Computed values

Crystal & Space group & Theory & Result \\
\hline
BaAu2Zn3 & C2/m & r2SCAN & field gradient Vzz (Ba) -7.47 ×10²¹ V/m²; field gradient's asymmetry (Ba) 0.53; quadrupole coupling size (Ba) 42.6 MHz; highest NQR line (Ba) 22.3 MHz \\
AgLa2SbS5 & Cmc21 & r2SCAN & field gradient Vzz (Ag) 6.51 ×10²¹ V/m²; field gradient's asymmetry (Ag) 0.57; field gradient Vzz (Sb) -3.13 ×10²¹ V/m²; field gradient's asymmetry (Sb) 0.53; quadrupole coupling size (Sb) 41.1 MHz; highest NQR line (Sb) 11.7 MHz \\